[r2SCAN with HSE06 band edges] Cu3STe3V (R3m), chromium-on-copper substitution: 0–0 transition energy for hole capture starting from charge state -1 = 0.85 eV, dFC (hole capture, initial charge state -1) = 0.08 eV, luminescence band maximum for radiative capture of a hole by the defect with charge -1 = 0.77 eV, emission linewidth at 300 K for hole capture by the -1 charge state = 0.15 eV
[r2SCAN+U] Rb4AgPu3O12 (I4/m): electron occupation of the 5f subshell per plutonium atom = 4.8, centroid of the occupied Pu 5f PDOS (E_VBM = 0) = -2.07 eV, electron occupation of the 2p subshell per oxygen atom = 4.6, centroid of the occupied O 2p PDOS (E_VBM = 0) = -2.48 eV
[r2SCAN+rVV10 with HSE06 band edges] Sr3P4 (100)/CaMg2N2 (0001) heterointerface, coincidence cell 2: VBM of the film relative to the substrate = -0.231 eV, CBM of the film relative to the substrate = -2.04 eV
[HSE06] thallium cadmium iron chloride (Tl2CdFeCl6) (P4mm): calculated minimum direct band gap = 3.00 eV, calculated energy gap including spin-orbit interaction = 3.00 eV